Simulation summary

At the r2SCAN level, Ga4GeSb2Te (I-42m) (temperature: 600, carriers: electrons, doping: 19) shows a rate at which polar phonons scatter electrons in the pure crystal at 600 K of 13.0 per ps, an electrons' deformation potential of 5.4 eV and an electronic permittivity, as AMSET was given it of 14.5.